First-principles data

orthorhombic Rb<sub>4</sub>Li<sub>2</sub>BiSb (Amm2, No. 38), +3% strain along the [001] axis, no transverse cell relaxation; HSE12; computed band-gap energy: 1.13 eV
Mg3Pd4In4 (Immm); r²SCAN; main component V<sub>zz</sub> of the EFG tensor at In: -12.5 ×10²¹ V/m²; quadrupole asymmetry parameter for indium: 0.47; size of the In NMR quadrupolar coupling C<sub>Q</sub>: 234 MHz; maximum indium nuclear quadrupole resonance (NQR) frequency: 38.2 MHz
amorphous ZrSiO4, Fe on Si's site; HSE (remark: this method failed its lab check; a learned potential made the glass; the carrier often lies away from the defect; often metastable); SD of the (-2/-3) level above E<sub>V</sub> over sites: 0.20 eV
monoclinic Y<sub>2</sub>CoTi<sub>2</sub>N<sub>5</sub> (C2/m, No. 12); r²SCAN; E<sub>f</sub>: -1.50 eV per atom